Formula  Space group  Case  Theory  Remark  Result
tetragonal V₂Fe₄BeSi  P4/mmm  (100) slab, non-spin-polarized  DFT (PBEsol)  -  surface energy per unit area 3.31 J m⁻²
orthorhombic Ti₂AgAl₃  Cmmm  (010) in-plane biaxial strain of +0.75%  DFT (PBEsol)  -  minimum optical phonon frequency ω_min at the Γ point (imaginary modes negative) 115.0 cm⁻¹
monoclinic Hf₃N₄  C2/m  -  r2SCAN + spin-orbit coupling  The undoped crystal's own electrons and holes change the coefficient by 10 μV/K or more up to 10¹⁸ per cm³ at 900 K, and the second set's often at heavier doping and lower temperature too. Those values hang on the gap, and on giving electrons and holes the same relaxation time. r2SCAN usually makes a gap too narrow. HSE06 gives these bands a gap of 1.88 eV  intrinsic thermopower at 900 K with a scattering rate proportional to the density of states -552 uV/K
monoclinic C₃H₁₀NBr  P2₁/m  -  r2SCAN+rVV10 shifted to the HSE06 gap  -  direct-transition absorption onset at α = 1 × 10⁴ cm⁻¹ 6.39 eV; calculated absorption onset relative to the band gap 0.01 eV; direct-transition absorption onset at α = 10 × 10⁴ cm⁻¹ 6.61 eV; direct-transition absorption coefficient α(589 nm) 0.00 per μm; ideal solar cell efficiency η (thickness L = 0.5 μm, direct absorption) 0.0 %